According to r2SCAN, CoZn2Al6 [P-62m] has a density of electronic states g(E) within roughly 0.2 eV on either side of the Fermi level of 0.384 states/eV per atom.

At the PET-OMat-S (machine-learned potential) level, Sc₅Co [#12] ((001) biaxial strain, ε∥ = +1%, ε⊥ = 0) shows an elastic strain energy of 1.933 meV/atom and a mean in-plane normal stress in the tension-positive convention of 1.405 GPa.

According to r2SCAN, Hf₄CoCu₃ [#25] has a mean Bader charge on hafnium atoms of 1.38 e, a mean Bader charge on cobalt atoms of -1.52 e and a mean Bader charge on copper atoms of -1.34 e.

At the r2SCAN+rVV10 level, VCo3 [Pm-3m] (remark: doubtful: it includes the strain energy of another functional's geometry) shows a heat of formation of -0.02 eV per atom.

According to r2SCAN + SOC, Fe₃Pt₂ [#139] has a magnetic anisotropy energy density of 4.84 MJ/m³, an anisotropy energy E_ani of 0.69 meV per magnetic atom, a μ₀H_K of 7.0 T, a κ (magnetic hardness) of 1.42, a theoretical maximum energy product of 604 kJ/m³ and a spin magnetization μ₀M of 1.74 T.

According to PBEsol, the Co_{Ru}⁰ defect in ordered Ta₀.₅Nb₀.₅Ru₂Co [#123] (supercell size: 32 atoms, reference: pure elements) has an E_f of 0.02 eV.

According to r2SCAN, zircon-type thulium(III) phosphate (calculated at 300 K) has a third-order anharmonic force in classically sampled thermal configurations as a percent of the harmonic force of 12, a percentage share of four-phonon interactions in the scattering of heat-conducting phonons of 5 and a wave-like tunneling share of κL in percent of 2.

At the r2SCAN level, Li4MnH6 [Im-3m] shows an unsigned quadrupole coupling constant (QCC) of Mn of 73.0 MHz, a position of the highest-frequency peak in the manganese NQR spectrum of 21.7 MHz, a main component Vzz of the EFG tensor at H of 0.69 ×10²¹ V/m², a H-site field-gradient asymmetry parameter of 0.15, an unsigned quadrupole coupling constant (QCC) of H of 0.047 MHz and a position of the highest-frequency peak in the hydrogen NQR spectrum of 0.037 MHz.

According to r2SCAN+U+rVV10, MnFe2I8 [C2/m] has an energy separation to the next valence band of the same spin of 0.01 eV.

At the r2SCAN level, KDP-type monoammonium arsenate shows a calculated density of 2.36 g/cm³. When it is measured, the density is 2.311 g/cm³ (tetragonal).

At the r2SCAN level, SrCaZr8(PO4)12 [P-1] shows a mean Bader charge on strontium atoms of 1.73 e, a mean Bader charge on calcium atoms of 1.72 e, a mean Bader charge on zirconium atoms of 2.82 e, a mean Bader charge on phosphorus atoms of 3.91 e and a mean Bader charge on oxygen atoms of -1.52 e.

At the r2SCAN level, ScMgAg [P-62m] shows a shortest Mg–Ag bond length of 2.71 Å and a shortest Sc–Ag bond length of 2.96 Å.